Computed values

Within r2SCAN, the Ta5B6–BP(001) interface is found to have an interface energy of 1.37 J/m².
Within r2SCAN, the Ru2Si–AlGaAs2(110) interface is found to have an interface energy of 0.53 J/m².
the ZrAl3–AlSb(001) interface was studied in r2SCAN, where its interface energy equals 1.26 J/m².
Within r2SCAN, Sb on SiGe(110) is found to have an interface energy of 0.52 J/m².
Pd2Si on InAs(110) was studied in r2SCAN, where its interface energy equals 0.724 J/m².
Within r2SCAN, the C49-TiSi2–ZnTe(110) interface is found to have an interface energy of 0.948 J/m².
Within r2SCAN, the LaSi2–InGaP2(001) interface is found to have an interface energy of -0.18 J/m².
Within r2SCAN, VRh3 on GaAs(001) is found to have an interface energy of 0.56 J/m².